Simulation summary

Task: estimate the DFT (LDA) result for hexagonal-diamond germanium (P63/mmc, no. 194).
Answer: cell volume V (4 atoms) 90.98 Å³

Q: What does DFT (r2SCAN) give for SrTl5 (P-62m, no. 189)?
A: The volume of the unit cell is 184.9 Å³ and the number of formula units Z is 1.

Task: estimate the PET-OMat-S (machine-learned potential) result for Nb2MnIr3 (P2/m, no. 10).
Answer: conventional cell volume (Z = 1) 90.86 Å³ and volume per atom 15.14 Å³

Q: What does DFT-PBEsol give for Sc2AlN3 (C2/c, no. 15)?
A: The cell volume V is 247.2 Å³ and the number of atoms in the cell is 24.

Q: What does DFT (r2SCAN) give for Ti2RuCoSi2 (Pmn21)?
A: The volume of the conventional unit cell (12 atoms) is 163.9 Å³.

Task: estimate the r2SCAN+rVV10 result for Ta4C3Sb2 (P-3m1, no. 164).
Answer: unit cell volume 140.9 Å³ and number of atoms in the cell 9

Task: estimate the RPBE result for ytterbium hexaboride (Pm-3m, no. 221).
Answer: unit cell volume 71.82 Å³ and number of formula units Z 1

Q: What does rMS-RPBEl give for HfPd6In (P4/mmm, no. 123)?
A: The volume of the conventional unit cell (Z = 1) is 126.4 Å³ and the volume per atom is 15.80 Å³.

Q: What does SevenNet-l3i5+D3(BJ) (machine-learned potential) give for H2AlCl5 (P1, no. 1)?
A: The unit-cell volume is 184.4 Å³ and the number of formula units Z is 1.

Task: estimate the DFT (r2SCAN) result for Co5Ga2As (Pbam, no. 55).
Answer: conventional cell volume 185.8 Å³, number of formula units Z 2 and volume per atom 11.61 Å³

Q: What does DFT (r2SCAN) give for Pr2Ni12P7 (P-6, no. 174)?
A: The cell volume is 266.1 Å³ and the number of atoms in the cell is 21.

Q: What does DFT (r2SCAN) give for La2YScO6 (P21/c)?
A: The cell volume is 286.2 Å³ and the number of atoms in the cell is 20.

Task: estimate the DFT (r2SCAN) result for Sr2Ir3Ag (R-3m, no. 166).
Answer: unit-cell volume (hexagonal axes) 356.2 Å³ and number of atoms in the cell 18

Q: What does r2SCAN+D4+SOC give for BeCd4SSe4 (R3m, no. 160)?
A: The volume of the conventional unit cell (hexagonal axes, 30 atoms) is 763.8 Å³.

Task: estimate the PBE+D3(BJ) result for Cs2LiAgCl4 (P4mm).
Answer: conventional cell volume 242.4 Å³ and number of atoms in the cell 8

Q: What does r2SCAN+rVV10 give for BeZnSi2P4 (I-4, no. 82)?
A: The unit cell volume (Z = 2) is 282.7 Å³.